We ran r2SCAN on alpha-Cr₂O₃ (remark: in its own antiferromagnetic order) and found that its total magnetic moment is 0.00 μB per formula unit.

When lacunar spinel GaMo₄S₈ in F-43m is calculated with PBEsol, the net moment is 0.99 μB/formula unit.

We ran r2SCAN on La2 Lu3 Mo1 Sb2 Y1 in Pmm2 and found that its net magnetic moment is 1.82 μB/formula unit.

We ran PBEsol on Ru2 Si2 U1 in I4/mmm (remark: in its own antiferromagnetic order) and found that its net moment m per formula unit is 0.00 Bohr magnetons.

We ran r2SCAN on Ba1 Cu1 Si3 in I4mm and found that its net moment is 0.00 μB/formula unit.

When ThAl3 in Pm-3m is calculated with r2SCAN, the total spin moment is 0.00 μB/formula unit.

When B6 C8 Mg3 in P2₁/c is calculated with r2SCAN, the net moment m per formula unit is 0.00 Bohr magnetons.

We ran r2SCAN on Co1 Ni14 Rh1 in Amm2 and found that its total magnetic moment is 13.10 μB/formula unit.

When Zn2BeTe3 in Cmc21 is calculated with HSE06, the magnetic moment is 0.00 μB/formula unit.

We ran PBE on Ag2 Ba1 Si2 in I4/mmm and found that its total spin moment is 0.00 μB/formula unit.

When Bi4 Ge1 Se7 in P-3m1 is calculated with r²SCAN+D4, the total spin moment is 0.00 μB/formula unit.

When BaMnCrO6 in Pmc21 is calculated with r²SCAN+U, the total moment μ_tot is 0.00 μB per formula unit.

When Tl4MnF7 in I-4m2 is calculated with PBE+U, the total magnetic moment per formula unit is 0.00 μB.

When Cr1 Nb1 Ru1 Se6 in P-1 is calculated with r²SCAN+rVV10 (remark: the magnetic order is undecided), the magnetic moment per formula unit is 0.00 μB.

When O12 Ra3 Sr1 V2 W2 in R-3 is calculated with r²SCANh, the magnetic moment is 0.00 μB/formula unit.

We ran r²SCAN+U on Sr3NiO5 in P-1 and found that its net magnetic moment is 0.00 μB per formula unit.